Q: What does r2SCAN+rVV10 give for tetragonal BiOF(001)/orthorhombic NaAlF₄(010)?
A: The work per unit area to separate the interface into two free surfaces is 0.38 J m-2, the shortest nearest-neighbor distance across the interface is 2.31 Å and the interface dipole potential is 0.15 eV.

Q: What does r2SCAN+rVV10 give for cubic HfN(100)/cubic NbO(100)?
A: The work per unit area to separate the interface into two free surfaces is 2.48 J m-2, the shortest nearest-neighbor distance across the interface is 2.26 Å and the contact potential V_c is -0.906 eV.

Q: What does r2SCAN+rVV10 give for orthorhombic Sr₂PdO₃(001)/monoclinic SrNb₂O₆(010)?
A: The work per unit area to separate the interface into two free surfaces is 1.14 J m-2, the shortest nearest-neighbor distance across the interface is 2.11 Å and the interface dipole potential is -2.02 eV.

Task: estimate the r2SCAN+rVV10 result for orthorhombic MgB₇(011)/tetragonal CuInSe₂(101).
Answer: work per unit area to separate the interface into two free surfaces 1.79 J m-2, shortest nearest-neighbor distance across the interface 2.09 Å and interface dipole potential 0.395 eV

Task: estimate the r2SCAN+rVV10 result for orthorhombic NiSi(001)/rhombohedral Ge₄As₂Te₇(0001) (remark: this method failed a lab check: work of separation).
Answer: work per unit area to separate the interface into two free surfaces 0.886 J m-2

Q: What does r2SCAN+rVV10 give for cubic Mg₂Si(110)/tetragonal HfO₂(100)?
A: The work per unit area to separate the interface into two free surfaces is 1.51 J m-2, the shortest nearest-neighbor distance across the interface is 1.94 Å and the interface dipole potential is 1.69 eV.

Q: What does r2SCAN+rVV10 give for Cu(001) on Ta3N5(011) (pseudobrookite structure) (remark: this method failed its lab check)?
A: The reversible work per unit area to separate the interface into two free surfaces is 1.52 J m-2, the min(W_sep, 2γ_metal) is 1.52 J m-2 and the contact angle (CA) is 104 °.

Task: estimate the r2SCAN+rVV10 result for Ag(001) on a TaSi₂(112̄1) substrate.
Answer: reversible work per unit area to separate the interface into two free surfaces 2.23 J m-2, min(W_sep, 2γ_metal) 2.23 J m-2, contact angle (CA) 44 ° and interlayer distance at the interface 2.08 Å

Task: estimate the r2SCAN+rVV10 result for C2/m Ta2Te3(20-1) on P4/mbm Nb3B2(100).
Answer: work per unit area to separate the interface into two free surfaces 1.50 J m-2, shortest nearest-neighbor distance across the interface 2.44 Å and contact potential V_c 0.852 eV

Q: What does r2SCAN+rVV10 give for cubic ZnTe(110)/cubic AlSb(110)?
A: The reversible work per unit area to separate the interface into two free surfaces is 1.18 J m-2, the distance between the closest film and substrate atoms is 2.60 Å and the interface dipole energy is -0.07 eV.

Task: estimate the r2SCAN+rVV10 result for cubic RbBr(110)/cubic SiGe(110).
Answer: work per unit area to separate the interface into two free surfaces 0.27 J m-2, shortest nearest-neighbor distance across the interface 2.40 Å and interface dipole potential -2.22 eV

Task: estimate the r2SCAN+rVV10 result for orthorhombic BaPd(111)/orthorhombic TlAgTe(100) (remark: this method failed a lab check: work of separation).
Answer: work per unit area to separate the interface into two free surfaces 1.04 J m-2

Q: What does r2SCAN+rVV10 give for cubic LiI(100)/hexagonal InGaO₃(112̄0)?
A: The work per unit area to separate the interface into two free surfaces is 1.12 J m-2, the shortest nearest-neighbor distance across the interface is 1.90 Å and the interface dipole potential is 0.257 eV.

Task: estimate the r2SCAN+rVV10 result for Sn(100) on Ti-ended Ti2SC(0001) (211 MAX structure).
Answer: reversible work per unit area to separate the interface into two free surfaces 3.34 J m-2, min(W_sep, 2γ_metal) 1.19 J m-2, contact angle (CA) 0 ° and interlayer distance at the interface 2.30 Å

Q: What does r2SCAN+rVV10 give for hexagonal MoP(101̄1)/rhombohedral LaAlO₃(112̄0) (remark: this method failed a lab check: work of separation)?
A: The work per unit area to separate the interface into two free surfaces is 1.64 J m-2.

Task: estimate the r2SCAN+rVV10 result for rhombohedral Al₂O₃(0001)/rhombohedral RbHoS₂(0001).
Answer: work per unit area to separate the interface into two free surfaces 0.500 J m-2, shortest nearest-neighbor distance across the interface 2.54 Å and interface dipole potential 2.36 eV